Simulation summary

AlTi3S6 (space group P-1) | r2SCAN shifted to the HSE06 gap | refractive index for 589 nm light polarised at an angle of 9° to the a-axis 0.81 | real part of the refractive index at 589 nm with the electric field 39° off the b axis 1.72 | refractive index n for 589 nm light polarised normal to (001) 2.85
Ba4 Cl5 P1 (space group No. 71) | r2SCAN+rVV10 shifted to the HSE06 gap | refractive index along the a axis at 589 nm 2.14 | refractive index n_b at 589 nm 2.01 | refractive index n_c at 589 nm 2.05